{"compound": "orthorhombic ZnSiN2", "method": "r2SCAN meta-GGA", "powder d [pm/V]": 1.73, "largest d with pump and harmonic polarised alike [pm/V]": 2.48, "Miller ratio [pm/V]": 0.032}
{"compound": "Pr3WO6(BO3)", "space_group": "P63, hexagonal", "method": "r2SCAN meta-GGA", "powder d [pm/V]": 0.61, "largest d with pump and harmonic polarised alike [pm/V]": 1.44, "Miller ratio [pm/V]": 0.019}
{"compound": "Ga3O3(PO4)", "space_group": "R3m, rhombohedral", "method": "r2SCAN meta-GGA", "powder d [pm/V]": 0.26, "largest d with pump and harmonic polarised alike [pm/V]": 0.34, "Miller ratio [pm/V]": 0.024}
{"compound": "GaTiSbO6", "space_group": "P42nm", "method": "r2SCAN meta-GGA", "powder d [pm/V]": 1.14, "largest d with pump and harmonic polarised alike [pm/V]": 2.79, "Miller ratio [pm/V]": 0.019}